Calculated properties

Within r²SCAN, cubic Li (lithium) (space group Im3̄m) (starting from the I4̄3d structure) is found to have a density of states within about 0.4 eV of the Fermi level of 0.442 states/eV per atom and an energy relative to the bcc structure of 0.51 meV/atom.
Ga_Al in trigonal intermetallic CoAl₂ (space group P3̄m1) (with 5.56% gallium) was studied in PBEsol, where its density of states within about 0.4 eV of the Fermi level equals 0.646 states/eV per atom, its spin polarisation near the Fermi level equals -11.62 %, its net spin moment of the cell equals 3.551 μB and its largest spin moment on one atom equals 0.469 μB.
CsCl-type YTl (space group Pm3̄m) was studied in LDA, where its density of states within about 0.4 eV of the Fermi level equals 0.662 states/eV per atom.
δ′-LiAl₃ (space group Pm3̄m) was studied in optB88-vdW, where its density of states within about 0.4 eV of the Fermi level equals 0.327 states/eV per atom.
Within optB88-vdW, Hᵢ[0] in tetragonal W₂B (ditungsten boride) (space group I4/mcm) (calculated in a cell of 24 atoms) is found to have a density of states within about 0.4 eV of the Fermi level of 0.527 states/eV per atom.
Ti2HfCN2 (space group Imm2) was studied in PBEsol, where its density of states within about 0.4 eV of the Fermi level equals 0.337 states/eV per atom.
tetragonal intermetallic Mg₂AgAu (space group P4/mmm) was studied in PBEsol, where its density of states within about 0.4 eV of the Fermi level equals 0.286 states/eV per atom and its highest zone-centre vibration of the computed cell equals 267.5 cm⁻¹.
Within PBE, V_N[0] (site 2 of 2) in tetragonal Zr₂CN (space group P4/mmm) (calculated in a cell of 48 atoms) is found to have a density of states within about 0.4 eV of the Fermi level of 0.257 states/eV per atom.
Cl_Ge[0] in tetragonal Zr₂Ge₂PCl (space group P4mm) (calculated in a cell of 24 atoms) was studied in RPBE, where its density of states within about 0.4 eV of the Fermi level equals 0.363 states/eV per atom.
Within PBEsol, tetragonal intermetallic MnCuCdAl (space group P4mm) is found to have a density of states within about 0.4 eV of the Fermi level of 0.444 states/eV per atom, a spin polarisation near the Fermi level of -15.02 % and a largest spin moment on one atom of 2.662 μB.
cubic intermetallic MoAu₃ (space group Fm3̄m) was studied in PBEsol (remark: not the ground state; doubtful), where its density of states within about 0.4 eV of the Fermi level equals 0.978 states/eV per atom and its spin polarisation near the Fermi level equals 26.68 %.
Ga_Si (site 5 of 5) in monoclinic Si₅C₃Ge₂ (space group Cm) (with 10% gallium) was studied in PBEsol, where its density of states within about 0.4 eV of the Fermi level equals 0.143 states/eV per atom.